{"compound": "ordered Mg0.4Cd0.6Se", "space_group": "Cmc2_1", "method": "hybrid DFT (HSE06)", "net magnetic moment μ [Bohr magnetons per atom]": 0.00}
{"compound": "V3N2", "space_group": "Pmn21", "method": "DFT (r2SCAN)", "net magnetic moment μ [Bohr magnetons per atom]": 0.00}
{"compound": "Cr4ZnAlC2", "space_group": "P-6m2", "method": "DFT (r2SCAN)", "net magnetic moment μ [Bohr magnetons per atom]": 0.00}
{"compound": "Ba6RhS", "space_group": "R-3", "method": "DFT (r2SCAN)", "net magnetic moment μ [Bohr magnetons per atom]": 0.10}